| Compound | Space group | Case | Theory | Remark | Result |
|---|---|---|---|---|---|
| Ba2Mg17 | R-3m | - | r²SCAN | - | highest mode slope 12.1 cm-1/GPa; highest mode Gruneisen parameter 1.38; least Gruneisen parameter of modes from 50 cm-1 0.5; bulk modulus 32 GPa |
| Nd3InS6 | Pnnm | - | r²SCAN | - | electrons per atom (filled shells, Nd 5d) 1.8; electrons per atom (filled shells, In 5s) 0.9; band centre from the valence band top (filled shells, In 5s) -5.99 eV; electrons per atom (filled shells, In 5p) 1.5; electrons per atom (filled shells, S 3p) 4.7; band centre from the valence band top (filled shells, S 3p) -2.00 eV |
| CsHgPo | Immm | - | r2SCAN+rVV10 | - | interband ε2 (0.5 eV) 6.4; interband ε2 (0.75 eV) 4.2; interband ε2 (1 eV) 3.2; interband ε2 (1.25 eV) 3.3; interband ε2 (1.5 eV) 4.8; interband ε2 (2 eV) 6.3 |
| CoGeTe | Pbca | (001) surface plane, spin-unpolarized | r2SCAN+rVV10 | - | surface energy 1.01 J/m2 |
| amorphous Fe69Ni17P14 | - | - | r²SCAN | a learned potential made the glass; some cells are partly ordered | density 7.48 g/cm³ |
| NaCu2PSe2S2 | Fmm2 | - | PBEsol+U | - | hole mass (harmonic mean over directions) 0.670 m_e |
| amorphous Ti67Si33 oxide | - | - | r2SCAN with HSE06's shift | a learned potential made the glass | calculated Tauc gap 4.340 eV; refractive index at 633 nm 2.051 |
| Ba2ZnSe2F2 | P-4m2 | - | r²SCAN | - | quadrupole coupling size (Zn) 5.29 MHz; highest NQR line (Zn) 1.59 MHz; field gradient Vzz (Se) -19.9 ×10²¹ V/m²; field gradient's asymmetry (Se) 0.95 |
| AgNiSbS3 | P212121 | F on S's site, site 4a at 0.16 0.12 0.91 | r2SCAN with HSE06 band edges | - | transition level above valence band (+1/0) 0.95 eV; transition level below conduction band (+1/0) 0.78 eV; transition level above valence band (0/-1) 1.06 eV; transition level below conduction band (0/-1) 0.67 eV |
| Zr3Pd2CuAl3 | P-62m | - | r²SCAN | - | electrons per atom (filled shells, Zr 4d) 3.0; band centre from the Fermi level (filled shells, Zr 4d) -2.47 eV; electrons per atom (filled shells, Pd 4d) 9.1; band centre from the Fermi level (filled shells, Pd 4d) -4.19 eV; electrons per atom (filled shells, Cu 3d) 9.7; band centre from the Fermi level (filled shells, Cu 3d) -4.17 eV |
| Zr3CS3 | P2_1/m | - | r²SCAN | - | resistivity times mean free path along worst axis 171 ×10⁻¹⁶ Ω m² |
| CsAg2Br3 | Cmcm | - | r2SCAN+rVV10 | - | nearest neighbours (Ag–Br) 2.65 Å; nearest neighbours (Cs–Br) 3.66 Å |
| Ti2FeNiBi2 | I-42d | - | r²SCAN | - | field gradient Vzz (Ti) -1.87 ×10²¹ V/m²; field gradient's asymmetry (Ti) 0.82; quadrupole coupling size (Ti) 11.1 MHz; highest NQR line (Ti) 2.22 MHz; field gradient Vzz (Fe) 0.41 ×10²¹ V/m²; field gradient's asymmetry (Fe) 0.00 |
| CaFeSi4O10 | P4/ncc | - | r2SCAN+U | - | volume 12.9 Å³/atom |
| LiSn(NH2)3 | P2_1/c | - | HSE | - | calculated least direct gap 3.79 eV; calculated band gap with spin-orbit coupling 3.72 eV; calculated least direct gap with spin-orbit coupling 3.78 eV |
| BaAu | P63/mmc | - | TM | - | energy of formation -0.47 eV/atom |
| La2Pd4SnSb3 | P-4m2 | - | r²SCAN | - | electrons per atom (filled shells, Sn 5s) 1.5; band centre from the Fermi level (filled shells, Sn 5s) -7.44 eV; electrons per atom (filled shells, Sn 5p) 2.6; band centre from the Fermi level (filled shells, Sn 5p) -3.28 eV; electrons per atom (filled shells, Sb 5s) 1.5; band centre from the Fermi level (filled shells, Sb 5s) -9.99 eV |
| Ag2MgGeS4 | I-42m | - | HSE | - | calculated band gap 1.88 eV |
| Ag5BiF8 | I-4m2 | - | r²SCAN | has imaginary modes | most imaginary phonon frequency -15 cm-1; highest phonon frequency 406 cm-1 |
| Cu2SnTe3 | Cmc2_1 | under biaxial strain of +2% in the (001) plane | r²SCAN | - | density of states within about 0.4 eV of the Fermi level 0.281 states/eV per atom; energy relative to the unstrained cell 7.028 meV/atom; mean in-plane stress, positive in tension 1.956 GPa |
| Pd12PtCu6 | R-3 | - | r²SCAN | - | states at the Fermi level 1.17 per eV per atom |
| Ga substituting for Si at the C49-TiSi2(021)/Si(110) interface | - | 1.19·10¹⁴ at./cm² | HSE | an idealized interface; the same calculation in r2SCAN failed its lab check | shift of the electron barrier (doped less clean) 0.13 eV |
| Ag3Ti3S8 | R-3m | - | r²SCAN | - | unscreened plasma energy of free electrons 1.75 eV; least unscreened plasma energy over polarisations 1.48 eV; lowest plasmon 19.09 eV; sunlight absorbed by an opaque piece 63 %; daylight through a 10 nm film 41 %; width of hyperbolic range 0.00 eV |
| La2GaTe | Cmcm | - | r2SCAN+rVV10 | - | energy of formation -1.25 eV/atom |